NpCl2F (Cm, #8) by r2SCAN+rVV10 -> magnetisation 0.50 T
interface of Hg0.5Zn0.5Se with In0.4375Al0.5625P grown on In0.25Ga0.75As(110) by HSE06 with spin–orbit coupling -> hole barrier from the first layer into the second 0.237 eV, calculated first layer's gap 0.827 eV, calculated second layer's gap 2.10 eV
amorphous La0.6Ga0.4O1.5 on GaN by dielectric-dependent PBE0 (remark: a learned potential made the glass) -> calculated insulator gap 5.360 eV
Sr2MgZn7 (P-4m2) by r2SCAN meta-GGA -> superconducting temperature at other mu star (0.10) 2.1 K, superconducting temperature at other mu star (0.16) 0.86 K